{"formula": "(110)-oriented Al8 Cr4 La1 surface", "sg": "I4/mmm, No. 139", "case": "2 Al termination above 2 Al and LaCr2", "xc": "r²SCAN", "work function Φ [eV]": 4.46}
{"formula": "(211)-oriented cubic perovskite BaNbO3 surface", "sg": "Pm-3m, No. 221", "xc": "r²SCAN", "work function Φ [eV]": 2.53}